DFT results

| Compound | Space group | Case | Method | Remark | Result |
|---|---|---|---|---|---|
| Sr3Zn2In4 | C2/m | - | DFT (r2SCAN) | - | B0 39 GPa |
| NaRhBi | P4/nmm | - | DFT (r2SCAN) | - | absorption cross section per unit volume of a small sphere in water from 400 to 700 nm 18 μm²/μm³; absorption cross section per unit volume of a small sphere in water from 700 to 1350 nm 9.4 μm²/μm³ |
| Mg3CdO4 | Pmmm | 300 K | DFT (r2SCAN) | - | median mean free path of heat carriers 24 nm; median group velocity of heat-carrying phonons 4.0 km/s; median τ of heat-carrying phonons 6.2 ps |
| monoclinic AlNbO4 | C2/m | interstitial Al | r2SCAN with HSE06 band edges | further charges may be stable | 0–0 transition energy for hole capture starting from charge state +1 3.43 eV; Franck–Condon shift for hole capture at charge +1 1.26 eV; average phonon energy for hole capture in charge state +1 61 meV; lower bound on the Huang–Rhys factor S for hole capture in charge state +1 20.7; ΔEb (classical, nonradiative hole capture, q = +1) 0.93 eV; photoluminescence peak energy for radiative recombination of a valence-band hole with the defect in charge state +1 2.17 eV |